Simulation summary

At the r2SCAN meta-GGA level, FeCoRuGe (space group F-43m) shows a net moment m per formula unit of 5.0 μ_B.